weberite-type NbGd3O7 in Cmcm, orthorhombic, (110)-oriented surface, terminated by a half layer of O over 2 O and Gd, from the bulk band edges by HSE06 => E_vac − E_VBM 6.85 eV
NbCuO3 in Pnma, orthorhombic by r²SCAN => E_hull 97 meV atom⁻¹, cohesive energy per atom 5.85 eV per atom, density 6.04 g/cm³
RhSrTeO6 in P312, trigonal, (10-10)-oriented surface, terminated by a half layer of SrO2 over Te, from the bulk band edges by r²SCAN => conduction band minimum below the vacuum level 4.58 eV
Co2IrHf2, (100)-cut slab, about 10 Å thick, orientation given in the ordered crystal's axes, with nickel in place of the outermost cobalt by PBEsol => mean nearest-neighbor separation 2.448 Å, distance between the outermost atomic planes 8.456 Å, nearest-neighbour separation between a substitutional atom and the host film 2.329 Å
P-62m TaN(11-20) on I4/mmm Ba2ZrO4(001) by r2SCAN+rVV10 => shortest nearest-neighbor distance across the interface 3.01 Å
paramontroseite VO2 by HSE06 => ε_∞ 5.82, index of refraction (n) 2.41, Δn 0.534, below-bandgap Fresnel reflectance 0.171, α_e 4.74 Å³ per formula unit; vs lab value: VO2 (P21/c): electronic permittivity 9.7, refractive index 2.51 (at 630 nm)
MgCdZn2Se4 in I-42m, interstitial P by r2SCAN+rVV10, against HSE06's band edges => energy of the defect's acceptor level (E_VBM = 0) 1.77 eV
FeSr2Ge2O7 in P21212, orthorhombic by r2SCAN+U => elastic constant C11 103 GPa, elastic constant C12 72.2 GPa, elastic constant C13 55.7 GPa, elastic constant C22 129 GPa, elastic constant C23 51.2 GPa, elastic constant C33 131 GPa
Ga2InSc8 in Immm, orthorhombic by r²SCAN => shortest Sc–Ga bond length 2.86 Å, first-neighbor distance r(Sc–Sc) 3.01 Å, shortest Sc–In bond length 3.09 Å
Ga12PdLu4 in Im-3m, cubic by r²SCAN => EPC constant λ 0.28, proportion of the total e-ph coupling strength λ carried by the three lowest-lying branches 17 %, critical temperature for superconductivity 0.00 K, T_c (anisotropic) 0.00 K, electronic heat capacity coefficient renormalised by electron-phonon coupling 9.4 mJ/(K² mol of formula units), total density of states at E_F (spin up + spin down) 0.18 per eV per atom
Ni2Se2O7 in Cm, monoclinic by r2SCAN+U+rVV10 => E_hull 147 meV atom⁻¹, density 3.78 g/cm³
Zn2Hg2BeNi4 in I4/mmm, tetragonal by r²SCAN => average volume per atom 13.0 Å^3/atom